{"formula": "Cs2PdH4", "sg": "P4_2/mnm", "case": "H_i", "xc": "the study of a defect (r²SCAN+rVV10, against HSE06's band edges)", "defect's formation energy in mid-gap, under the growth that favours it [eV]": 1.11}
{"formula": "KSr2Br5", "sg": "I4/mcm", "case": "H_i", "xc": "the study of a defect (r²SCAN, against HSE06's band edges)", "defect's formation energy in mid-gap, under the growth that favours it [eV]": 2.32}
{"formula": "cubic BP", "case": "H_i", "xc": "the study of a defect (r²SCAN, against HSE06's band edges)", "defect's formation energy in mid-gap, under the growth that favours it [eV]": 3.33}
{"formula": "delafossite CuInO2", "case": "H_i", "xc": "the study of a defect (r²SCAN+rVV10, against HSE06's band edges)", "defect's formation energy in mid-gap, under the growth that favours it [eV]": 1.63}